Calculated properties

formula; symmetry; theory; remark; result
LiMgPd; Pnma, #62; GGA-PBE; -; net moment 0.00 μB per formula unit
Cs3Au2Cl; P-3m1, #164; r²SCAN; -; magnetic moment 0.00 μB/formula unit
Sr2Rh4SbAs3; P-4m2; r²SCAN; -; total spin moment 0.68 μB/formula unit
KP4N7; Pmn21, #31; r²SCAN; -; net moment 0.00 μB/formula unit
Rh3Be4; R-3, #148; r²SCAN; -; total magnetic moment 0.00 μB/formula unit
SmRu3; Pm-3m, #221; GGA-PBE; 4f moments left out; total magnetic moment 0.00 μB per formula unit
HgBi4P2; C2/m, #12; r2SCAN+rVV10; -; magnetic moment 0.00 μB per formula unit
BaPb6Sn2; P4/mmm, #123; r²SCAN; -; total magnetic moment 0.00 μB per formula unit
MnIn; P6/mmm, #191; AM05; another spin order may be lower; net moment 2.78 μB/formula unit
YMgZnAlSe5; P3m1, #156; optB86b-vdW; -; total magnetic moment 0.00 μB per formula unit
Li2Fe2TeO6; C2/m, #12; PBE+U; -; net magnetic moment per formula unit 0.00 μB
Mn3Bi2S2; I213, #199; r²SCAN; -; magnetic moment 11.01 μB per formula unit